First-principles data

With DFT (r2SCAN), we obtain for Nd3Sb5O12 in I-43m an average Bader charge of Nd of 2.26 e, an average Bader charge of Sb of 1.89 e and an average Bader charge of O of -1.35 e.